We ran AM05 on cubic Cu3Al in Pm-3n, #223 and found that its unit-cell volume (8 atoms) is 96.81 Å³ and its volume per atom is 12.10 Å³.
When orthorhombic Ga3AlP2As2 in Pmm2, #25 is calculated with GFN1-xTB (tight binding), the unit-cell volume is 181.8 Å³ and the number of formula units Z is 1.
When defect chalcopyrite HgAl2Se4 in I-4, #82 is calculated with r2SCAN+rVV10, the unit-cell volume (Z = 2) is 357.3 Å³.
We ran HSEsol on tetragonal CuZn2GaTe4 in I-42m, #121 and found that its unit cell volume is 437.0 Å³ and its number of formula units Z is 2.
When elpasolite Rb2KGaF6 is calculated with PBEsol, the unit-cell volume is 685.5 Å³ and the number of atoms in the cell is 40.
We ran rSCAN on rhombohedral Al2NP in R3m, #160 and found that its cell volume (hexagonal axes, Z = 3) is 179.1 Å³.
When WNi3AlGa in P4mm is calculated with r2SCAN, the conventional cell volume (6 atoms) is 73.19 Å³.
When rock-salt quicklime in Fm-3m, #225 is calculated with PBEsol, the cell volume V (8 atoms) is 108.9 Å³ and the volume per atom is 13.62 Å³.
When cubic Zr2MoRh in Fm-3m, #225 is calculated with mBEEF, the unit cell volume (16 atoms) is 282.1 Å³ and the volume per atom is 17.63 Å³.
When orthorhombic lithium antimonate in Pnna, #52 is calculated with r2SCAN, the volume of the unit cell (Z = 4) is 216.6 Å³.
We ran PBEsol on rhombohedral ordered CdSe0.5Te0.5 in R-3m, #166 and found that its conventional cell volume (hexagonal axes, 12 atoms) is 295.2 Å³ and its volume per atom is 24.60 Å³.
We ran r2SCAN+rVV10 on monoclinic Na2Al2Sb3 in P21/c, #14 and found that its unit cell volume is 1555 Å³ and its number of formula units Z is 8.
When tetragonal Ba2SrCaZr4O12 in I4/mmm, #139 is calculated with rigid-ion Morse (force field), the cell volume is 579.4 Å³ and the number of formula units Z is 2.
We ran r2SCAN on CaY3H11 in R3m and found that its unit cell volume (hexagonal axes) is 439.6 Å³ and its number of formula units Z is 3.
We ran WC on PtAu in Pm-3m and found that its unit-cell volume (2 atoms) is 32.50 Å³.
We ran r2SCAN+rVV10 on Heusler Ni2CuSb and found that its unit cell volume is 205.5 Å³ and its number of formula units Z is 4.
We ran HISS on Ga4NAs3 in Amm2 and found that its unit cell volume is 308.1 Å³ and its number of formula units Z is 2.
We ran r2SCAN+U on MgHfBr6 in R3 and found that its unit cell volume (hexagonal axes) is 761.8 Å³ and its number of formula units Z is 3.
We ran PBEsol on orthorhombic In2GaSb3 in Imm2, #44 and found that its cell volume V is 390.4 Å³ and its number of formula units Z is 2.
When orthorhombic Rb2SnBrCl3I2 in Fmm2, #42 is calculated with PBEsol, the conventional cell volume is 1239 Å³ and the number of atoms in the cell is 36.
We ran r2SCAN on cubic YbIr2 in Fd-3m, #227 and found that its unit cell volume (24 atoms) is 421.7 Å³ and its volume per atom is 17.57 Å³.
When low cristobalite (silicon dioxide) is calculated with MACE-MPA-0+D3(BJ) (machine-learned potential), the unit-cell volume (12 atoms) is 168.1 Å³ and the volume per atom is 14.01 Å³.
When cubic CaZn7O12 in Im-3, #204 is calculated with PET-OMat-S (machine-learned potential), the unit-cell volume is 440.1 Å³ and the number of atoms in the cell is 40.
When W2CoNi in Pmmm is calculated with PBE, the cell volume V is 53.10 Å³ and the number of formula units Z is 1.
When PbNiC2O6 in R-3m is calculated with r2SCAN, the unit cell volume (hexagonal axes) is 344.2 Å³, the number of atoms in the cell is 30 and the volume per atom is 11.47 Å³.
We ran PET-OMAD-S (machine-learned potential) on YAuGe in P63mc and found that its cell volume (Z = 2) is 121.5 Å³.
We ran LDA+U on tetragonal BaPbHf2O6 in P4/mmm, #123 and found that its unit cell volume is 137.9 Å³ and its number of atoms in the cell is 10.
We ran PET-OMat-S (machine-learned potential) on hexagonal CaPdP in P63/mmc, #194 and found that its cell volume V is 122.2 Å³ and its number of atoms in the cell is 6.
When orthorhombic indium monoselenide in Pnnm, #58 is calculated with optB88-vdW, the cell volume V is 220.8 Å³ and the number of atoms in the cell is 8.
When CoCuPt2NiAl5 in Amm2 is calculated with r2SCAN, the unit cell volume (20 atoms) is 262.0 Å³.
We ran LDA on tetragonal CaSn2Cu3O6 in P4mm, #99 and found that its unit cell volume is 169.9 Å³ and its number of atoms in the cell is 12.
When tetragonal Sr2PbZrO6 in P4/mmm, #123 is calculated with PBEsol, the unit cell volume is 145.8 Å³ and the number of formula units Z is 1.